formula  space group  theory  result
AlNaO6Si2 jadeite  -  GGA-PBE  cell volume V (40 atoms) 417.2 Å³
B2GeLi2O8Ti  I-4, No. 82  r²SCAN  cell volume 579.0 Å³; number of formula units Z 4; volume per atom 10.34 Å³
Cd2SSe  Cm, No. 8  GGA-PBE  cell volume (8 atoms) 223.4 Å³; volume per atom 27.93 Å³
copper indium hafnium oxide (CuInHf2O6)  R3, No. 146  r²SCAN  conventional cell volume (hexagonal axes, 30 atoms) 372.3 Å³